Calculated properties

According to DFT (r2SCAN), vacancy-ordered double perovskite Cs2SnCl6 (Fm-3m, No. 225) has a unit-cell volume of 1144 Å³ and a number of formula units Z of 4.